First-principles data

formula	symmetry	method	remark	result
TaRuPt2	P4/mmm	r²SCAN	metallic, and in good metals electrons carry most of the heat	B/G ratio 1.93; longitudinal speed of sound 5.23 km s⁻¹; transverse elastic wave velocity vt 2.90 km s⁻¹; mean sound velocity vm 3.23 km s⁻¹; Debye temp. 388 K; minimum lattice thermal conductivity 1.0 W/(m K)
Mg7ZnO8	Fm-3m	HSE	-	theoretical VBM–CBM gap 5.79 eV
Y8CoAl3	P63mc	r²SCAN	-	electric field gradient (EFG) Vzz at cobalt nuclei 0.95 ×10²¹ V/m²; (Vxx − Vyy)/Vzz at the Co site 0.00; size of the Co NMR quadrupolar coupling CQ 9.62 MHz; max. NQR freq. (Co) 2.06 MHz; electric field gradient (EFG) Vzz at aluminum nuclei 1.10 ×10²¹ V/m²; (Vxx − Vyy)/Vzz at the Al site 0.61
Y2RhPtSi4	Amm2	r²SCAN	-	dNN(Rh–Si) 2.34 Å; dNN(Pt–Si) 2.35 Å; dNN(Y–Si) 3.09 Å; dNN(Y–Pt) 3.15 Å